Computed values

compound & symmetry & method & remark & highest zone-center phonon frequency [cm⁻¹] \\
\hline
GdCu2In & Fm-3m & HSE & without LO-TO splitting & 156 \\